1. R-3m Sr3P2O8(0001) on P-4m2 InGaSb2(100) [zincblende (110)]: r2SCAN+rVV10 work of separation 0.24 J/m², shortest distance across 3.33 Å, interface dipole -0.36 eV
2. I4/m Ti4O5(001)/C2/m NbAs2(20-1) interface: r2SCAN+rVV10 work of separation 1.97 J/m², shortest distance across 2.51 Å, contact potential -3.02 eV